First-principles data

crystal	space group	system	theory	remark	result
monoclinic C₂H₈CoMoN₂O₄	P2₁/c, #14	-	r²SCAN+rVV10 shifted to the HSE06 gap	-	refractive index extrapolated to infinite wavelength 1.80; ion-clamped dielectric constant 3.24; refractive index at a wavelength of 589 nm 1.83; long-wavelength birefringence 0.048; optical anisotropy Δn (589 nm) 0.057; Vd 34
orthorhombic BaAgScTe₂Se	Cmcm, #63	V_Te defect, in the growth that favours it most	r²SCAN+rVV10 with HSE06 band edges	further charges may be stable; By its imaginary polar vibration the perfect crystal would distort at 0 K, and these numbers are for the undistorted form	midgap formation energy 2.34 eV
tetragonal PbHfN₂	P4/nmm, #129	-	LDA	doubtful: it includes the strain energy of another functional's geometry	formation enthalpy -1.03 eV atom⁻¹
P63/mmc Lu(10-11) on Pm-3m Ca3SnO(110)	-	-	r²SCAN+rVV10	-	shortest distance across the interface 3.03 Å; interface dipole potential step ΔV 1.38 eV
CsMgMoF6	Imma	-	r²SCAN+U	-	formation enthalpy -3.26 eV atom⁻¹
rhombohedral CaAg₆F₈	R3̄, #148	-	r2SCAN	-	E_hull 63 meV/atom; E_coh per atom 3.47 eV atom⁻¹; D_calc 6.38 g/cm3
ErPN2	P21/m	-	r²SCAN shifted to the HSE06 gap	4f levels left out	theoretical optical absorption onset relative to Eg 0.22 eV; energy at which direct absorption first reaches 10 per micrometre 4.17 eV; ideal solar cell efficiency for a 0.5 μm thick absorber with direct absorption only 21.6 %
C18H20CuN6O8	P-1	-	r²SCAN+rVV10 shifted to the HSE06 gap	-	energy at which direct absorption first reaches 1 per micrometre 5.01 eV; theoretical optical absorption onset relative to Eg 1.22 eV; energy at which direct absorption first reaches 10 per micrometre 5.76 eV; coefficient of direct absorption for 589 nm light 0.00 per μm; ideal solar cell efficiency for a 0.5 μm thick absorber with direct absorption only 0.0 %
orthorhombic MgTeO₄	Cmmm, #65	at 600 K	r2SCAN	-	grain-interior phonon thermal conductivity parallel to a at 100 nm grain size 8.4 W/(m K); b-axis κph within one 100 nm crystallite 3.1 W/(m K); κL ∥ c (within one 100 nm grain) 16 W/(m K)
hexagonal CaAuBi	P6₃mc, #186	-	r²SCAN+rVV10	-	Bi quadrupolar coupling magnitude 37.4 MHz; max. NQR freq. (Bi) 6.23 MHz
tetragonal Ti₃CoZn₂	P4/mmm, #123	-	r2SCAN	-	Zn quadrupolar coupling magnitude 3.43 MHz; max. NQR freq. (Zn) 1.03 MHz
cubic V₂NbFe	Fm3̄m, #225	-	RPA@PBEsol	doubtful: it includes the strain energy of another functional's geometry	formation enthalpy -0.04 eV atom⁻¹
BaCaO2	Pnma	Ca vacancy	r²SCAN with HSE06 band edges	further charges may be stable	ε(1+/0) − Ev 0.24 eV; Ec − ε(1+/0) 4.02 eV; ε(1-/2-) − Ev 1.15 eV; Ec − ε(1-/2-) 3.12 eV
Cs2Li14Pb3O14	Immm	-	r2SCAN	-	shear modulus 47.9 GPa; modulus of elasticity 120 GPa; Poisson's ratio 0.25; D_calc 5.29 g/cm3; bulk modulus of elasticity 79.5 GPa; universal anisotropy 0.14
tetragonal BaSr₂CaNi	P4/mmm, #123	-	r2SCAN	-	unscreened plasma frequency 2.54 eV; root-mean-square Fermi velocity 3.89 ×10⁵ m/s; interconnect figure of merit ρλ 31.5 ×10⁻¹⁶ Ω m²; minimum plasma energy ħω_p 2.49 eV; ħω_p (max) 2.64 eV; ρλ along the most favorable axis 28.8 ×10⁻¹⁶ Ω m²
CaLaAu3	Cmcm	-	r2SCAN	-	shear modulus 13.2 GPa; modulus of elasticity 37.3 GPa; Poisson's ratio 0.41; D_calc 10.3 g/cm3; bulk modulus of elasticity 62.6 GPa; universal anisotropy 3.1
Zr8N5	P-4m2	(101) surface, ending in half a plane of Zr over Zr2N	r2SCAN	-	work function 2.86 eV
orthorhombic Ba₃CaO₄	Amm2, #38	-	r2SCAN	has imaginary modes	phonon ω_min (imaginary modes negative) -156 cm^-1; high-frequency edge of the phonon DOS 458 cm^-1; highest Γ-point LO phonon wavenumber 458 cm^-1
rhombohedral NdCo₁₂B₆(101̄1)	R3̄m, #166	outermost layer a half-occupied layer of Nd, subsurface 2 Co	r2SCAN	4f moments left out	local magnetic moment of the topmost Co atoms 1.38 Bohr magnetons
Bi2Ge2Te5	R3m	-	HSE06 + spin-orbit coupling	-	intrinsic a-axis thermopower at 300 K 54 μV/K; intrinsic a-axis thermopower at 600 K 11 μV/K; intrinsic a-axis thermopower at 900 K -19 μV/K
NdHg(100) grown on monoclinic Ga₂O₃(100)	-	-	r²SCAN+rVV10	-	shortest distance across the interface 2.20 Å; interface dipole potential step ΔV -0.64 eV
tetragonal Co₃Al₂Si	P4/mmm, #123	-	r2SCAN	-	formation enthalpy -0.52 eV atom⁻¹
hexagonal NaBaPdH₃(101̄0)	P6₃/mmc, #194	outermost layer a half-occupied layer of Na, subsurface 2 H, from the bulk band edges	HSE06	-	conduction band minimum below the vacuum level 0.88 eV
rhombohedral La₇RuCl₁₂	R3̄, #148	99Ru Mössbauer spectrum	r²SCAN+rVV10	-	Ru IS vs. Ru metal 0.64 mm/s; Ru quadrupole coupling constant -0.25 mm/s; Vzz(Ru) -3.18 ×10²¹ V/m²; η of the EFG at Ru 0.00
NiFeAl2S5	P2221	-	r²SCAN+rVV10	-	maximum local moment m_max 3.46 Bohr magnetons; μ0M 0.01 T; Fermi-level spin polarization magnitude 16 %
monoclinic Rb₂Na(O₂)₄	C2/m, #12	-	r2SCAN	-	unscreened Drude plasma energy 0.64 eV; smallest principal Drude plasma energy ħω_p 0.25 eV; lowest-energy plasmon 0.76 eV; energy width of the transparent range above the plasmon 0.00 eV; solar absorptance of an opaque sample 90 %; T_lum (film thickness 10 nm) 100 %
tetragonal Ca₂LaMg	P4mm, #99	-	r2SCAN	-	ε″ (interband, 0.5 eV) 43; ε″ (interband, 0.75 eV) 42; ε″ (interband, 1 eV) 49; ε″ (interband, 1.25 eV) 27; ε″ (interband, 1.5 eV) 21; ε″ (interband, 2 eV) 10
amorphous Ti83Pb17 oxide	-	-	r²SCAN+rVV10	a learned potential made the glass	material density 4.896 g/cm3; modulus of elasticity 94.4 GPa; average cation coordination number 5.79; mean nearest-neighbour bond distance 2.078 Å; E_form -3.07 eV atom⁻¹
orthorhombic Y₆Ni₂In	Immm, #71	-	r2SCAN	-	shear modulus 26.0 GPa; modulus of elasticity 68.1 GPa; Poisson's ratio 0.31; D_calc 5.49 g/cm3; bulk modulus of elasticity 59.3 GPa; universal anisotropy 0.06
tetragonal Ra₂MgF₆	I4/mmm, #139	-	r2SCAN	-	energy separation between the two highest valence bands 0.00 eV
AsS5F	P1	-	r2SCAN	signs depend on the cell's orientation	SHG coefficient d32 -12.6 pm/V; SHG coefficient d13 12.2 pm/V; SHG coefficient d31 10.3 pm/V; SHG coefficient d22 -8.41 pm/V; SHG coefficient d14 3.56 pm/V; SHG coefficient d11 3.05 pm/V
cubic TaNb₆Pt	Pm3̄, #200	-	r2SCAN	-	formation enthalpy -0.23 eV atom⁻¹